DFT results

Formula  Space group  Theory  Remark  Result
MgCd2S2Se  P3m1  GGA-PBE  -  conventional cell volume 315.1 Å³; number of formula units Z 2; volume per atom 26.25 Å³
trigonal PbBeZn$_{2}$Te$_{4}$  P3m1, No. 156  r2SCAN meta-GGA  -  volume of the unit cell 244.9 Å³; number of formula units Z 1
CsRbPb2Sb2  P3m1  r2SCAN+rVV10  -  unit-cell volume 246.4 Å³; number of atoms in the cell 6
BAlP<sub>2</sub>  P-4m2  GGA-PBEsol  -  conventional cell volume 62.82 Å³; number of atoms in the cell 4
LiO2  I4/mmm  r2SCAN+rVV10  -  unit cell volume 58.44 Å³; number of formula units Z 2; volume per atom 9.740 Å³
Co<sub>2</sub>PAs  Pmc2<sub>1</sub>  PET-MAD-S 1.6 (machine-learned potential)  -  conventional cell volume 97.45 Å³; number of atoms in the cell 8
ThCs<sub>2</sub>Br<sub>2</sub>Cl<sub>3</sub>I  Fmm2  GGA-PBEsol  -  cell volume V (Z = 4) 1379 Å³
Mg2Y6C  C2/m  PET-MAD-S 1.6 (machine-learned potential)  doubtful  cell volume 492.5 Å³; number of atoms in the cell 18
LaLiSTe  P3m1  r2SCAN meta-GGA  -  unit-cell volume 118.7 Å³; number of formula units Z 1
Pb<sub>3</sub>Ge<sub>2</sub>Si  Imm2  r2SCAN meta-GGA  -  unit cell volume 371.8 Å³; number of atoms in the cell 12
β-KrF2  P42/mnm  HSE06+D3  -  conventional cell volume (Z = 2) 126.6 Å³
In<sub>2</sub>MgRh<sub>3</sub>  P-3m1  MS1  -  conventional cell volume 94.77 Å³; number of formula units Z 1; volume per atom 15.80 Å³
DyCu2Ga2  P4/nmm  r2SCAN meta-GGA  -  unit cell volume (Z = 2) 166.8 Å³
Co6SiGe3  Cm  PET-OMAD-S (machine-learned potential)  -  unit-cell volume 241.8 Å³; number of formula units Z 2
La<sub>2</sub>GeSiO<sub>7</sub>  Cm  MACE-MPA-0 (machine-learned potential)  -  cell volume V (Z = 2) 342.4 Å³
AlCuH<sub>4</sub>  Cmmm  DFT-LDA  -  volume of the conventional unit cell (12 atoms) 93.07 Å³
SnZnCu<sub>2</sub>O<sub>4</sub>  P-3m1  MACE-MPA-0 (machine-learned potential)  -  cell volume V 109.7 Å³; number of atoms in the cell 8
IrCoCu2Al6  P3m1  MACE-MPA-0 (machine-learned potential)  -  cell volume V 148.0 Å³; number of atoms in the cell 10
K<sub>2</sub>GeH<sub>6</sub>  Fm-3m  r2SCAN+rVV10  -  unit-cell volume 471.2 Å³; number of atoms in the cell 36; volume per atom 13.09 Å³
Ir12CoRu2  I4/m  PET-OMat-S (machine-learned potential)  -  volume of the unit cell 425.2 Å³; number of formula units Z 2
B1 magnesium selenide  -  revPBE+D3(BJ)  -  cell volume V 160.7 Å³; number of atoms in the cell 8
B2 LuZn  Pm-3m  SCAN  -  conventional cell volume (2 atoms) 40.45 Å³
InZnMg  P-62m  GGA-PBEsol  -  unit cell volume (9 atoms) 177.4 Å³
TiWPtCu  Pmmm  MACE-MPA-0 (machine-learned potential)  doubtful: it relaxed to a cell whose proportions differ from the given one's by over 8%  conventional cell volume (4 atoms) 58.60 Å³